- Tb2Mg (space group #139): r2SCAN volume of the conventional unit cell 175.9 Å³, number of atoms in the cell 6
- Ti2S (space group #194): rev-vdW-DF2 volume of the conventional unit cell (6 atoms) 95.64 Å³, volume per atom 15.94 Å³
- Cs2HF (space group #123): r2SCAN+rVV10 volume of the conventional unit cell 98.56 Å³, number of atoms in the cell 4
- Be3Zn2CdSe3Te3 (space group #8): PBEsol volume of the conventional unit cell 557.8 Å³, number of formula units Z 2, volume per atom 23.24 Å³
- Pb2HfTiO6 (space group #99): PBEsol (remark: doubtful) volume of the conventional unit cell (10 atoms) 132.8 Å³
- W4Ga (space group #69): r2SCAN volume of the conventional unit cell (40 atoms) 638.4 Å³
- V2MoZn (space group P4/nmm): r2SCAN volume of the conventional unit cell 114.1 Å³, number of atoms in the cell 8, volume per atom 14.26 Å³
- NaAlS2 (space group #166): PET-MAD-S 1.6 (machine-learned potential) volume of the conventional unit cell (hexagonal axes, 12 atoms) 257.8 Å³
- Au2ZnSb (space group #160): rev-vdW-DF2 volume of the conventional unit cell (hexagonal axes, Z = 3) 250.1 Å³, volume per atom 20.84 Å³
- GaBr2I (space group #194): HSE06 volume of the conventional unit cell (8 atoms) 348.3 Å³
- Ba2ZrNbO6 (space group #166): r2SCAN volume of the conventional unit cell (hexagonal axes) 899.4 Å³, number of atoms in the cell 60
- rock-salt MgSe (space group Fm-3m): r2SCAN volume of the conventional unit cell 163.9 Å³, number of atoms in the cell 8
- Mg2ZnSe2S (space group Cmc21): HSE06 volume of the conventional unit cell 577.2 Å³, number of atoms in the cell 24, volume per atom 24.05 Å³
- MnPtAgAl (space group #216): PBEsol volume of the conventional unit cell (Z = 4) 237.7 Å³, volume per atom 14.85 Å³
- BaPbW2O6 (space group #225): r2SCAN+rVV10 volume of the conventional unit cell (40 atoms) 515.9 Å³
- BaAlCuAs2 (space group I-4m2): r2SCAN+SOC volume of the conventional unit cell (Z = 2) 221.2 Å³, volume per atom 22.12 Å³
- LaCu2BiO2Te2 (space group #8): r2SCAN volume of the conventional unit cell (48 atoms) 962.1 Å³, volume per atom 20.04 Å³
- Na3GaTiO5 (space group #33): r2SCANh volume of the conventional unit cell (40 atoms) 554.8 Å³
- TiNi2Hg3 (space group #227): r2SCAN volume of the conventional unit cell 1581 Å³, number of formula units Z 16
- Cd2SeTe (space group Pmm2): Stillinger-Weber (force field) volume of the conventional unit cell 368.8 Å³, number of formula units Z 3
- romarchite (stannous oxide): LDA volume of the conventional unit cell (4 atoms) 67.70 Å³
- Al2Sn2O7 (space group C2/c): HSE06 volume of the conventional unit cell 568.0 Å³, number of formula units Z 4
- Hf7RuPd16Sn8 (space group #225): r2SCAN volume of the conventional unit cell (128 atoms) 2237 Å³
- PbHg2ZnS4 (space group Pmm2): PBE0 volume of the conventional unit cell 209.3 Å³, number of atoms in the cell 8